When MgCdTe2 in P-4m2, no. 115 is calculated with PET-OMAD-S (machine-learned potential), the cell volume is 135.1 Å³ and the number of formula units Z is 1. We ran PBE on VOsGe in Cm and found that its cell volume is 526.7 Å³, its number of formula units Z is 12 and its volume per atom is 14.63 Å³. We ran MACE-MPA-0 (machine-learned potential) on Ti2Ru3Ni2Al3 in C2/m, no. 12 and found that its cell volume is 270.1 Å³, its number of atoms in the cell is 20 and its volume per atom is 13.51 Å³. We ran PBE on face-centered cubic lithium and found that its volume of the unit cell (4 atoms) is 81.01 Å³ and its volume per atom is 20.25 Å³. We ran r²SCAN on BeCd3O4 in I-42m, no. 121 and found that its unit cell volume (Z = 2) is 210.2 Å³. When SrIn3 in P63/mmc is calculated with r²SCAN, the cell volume (Z = 2) is 231.4 Å³ and the volume per atom is 28.93 Å³. When InSH in Pm, no. 6 is calculated with rev-vdW-DF2, the cell volume V (6 atoms) is 136.7 Å³ and the volume per atom is 22.78 Å³. We ran r²SCAN on cubic zirconium trialuminide and found that its unit-cell volume (4 atoms) is 68.17 Å³. We ran PBEsol on Pd2AuSn4 in R-3m, no. 166 and found that its volume of the conventional unit cell (hexagonal axes, 21 atoms) is 452.7 Å³ and its volume per atom is 21.56 Å³. We ran r²SCAN on FePdF5 in P-1, no. 2 and found that its volume of the unit cell (14 atoms) is 178.8 Å³ and its volume per atom is 12.77 Å³. We ran OFR2 on Nb3B4 in Immm, no. 71 and found that its volume of the conventional unit cell (14 atoms) is 145.3 Å³. We ran PBEsol on IrAl3 in P-6m2 and found that its conventional cell volume (4 atoms) is 60.66 Å³.